Simulation summary

Task: estimate the r2SCAN result for Pb2(SeO4)F2 [C2/c, monoclinic].
Answer: electron Frohlich coupling 5.33, electron polaron binding 205 meV, hole Frohlich coupling 6.30 and mean longitudinal polar phonon 35 meV

Task: estimate the HSE06 result for ordered CdS0.6Te0.4 [I-4m2, tetragonal] ([001] axis strained uniaxially by -1.5%).
Answer: volume 29.0 Å³/atom

Task: estimate the r2SCAN result for Sr2Pt3ZnAl4 [P-4m2, tetragonal].
Answer: field gradient Vzz (Sr) 3.01 ×10²¹ V/m², field gradient's asymmetry (Sr) 0.30, quadrupole coupling size (Sr) 22.2 MHz, highest NQR line (Sr) 3.67 MHz, field gradient Vzz (Zn) -0.09 ×10²¹ V/m² and field gradient's asymmetry (Zn) 0.00

Task: estimate the r2SCAN+rVV10 result for Sr6Pd2Cu [C2/m, monoclinic].
Answer: mean Bader basin volume (Sr) 33.5 Å³, mean Bader basin volume (Pd) 50.0 Å³ and mean Bader basin volume (Cu) 49.1 Å³

Task: estimate the PET-MAD-S 1.6 (machine-learned potential) result for YAuIn [P-62m] (on the lattice of YPdIn).
Answer: lowest optical phonon at the zone centre (negative if imaginary) 67.90 cm⁻¹

Q: What does r2SCAN with HSE06 band edges give for interstitial O in AgNb3O8 [Ibam, orthorhombic] (remark: further charges may be stable)?
A: The unpaired electrons (charge +1) is 1, the unpaired electrons (charge 0) is 0.00 and the unpaired electrons (charge -2) is 0.00.

Task: estimate the LDA result for ordered CdS0.2Te0.8 [Cm, monoclinic].
Answer: calculated widest gap near the Fermi level 0.292 eV and calculated gap between filled and empty levels 0.292 eV

Q: What does r2SCAN+rVV10 give for FeSe2(101) with a Nb(110) overlayer (remark: this method failed a lab check: work of separation)?
A: The work of separation is 2.80 J/m².